Zr3Na2H4O5 in R3m, #160 / r²SCAN+rVV10 / net spin moment: 0.00 μ_B/atom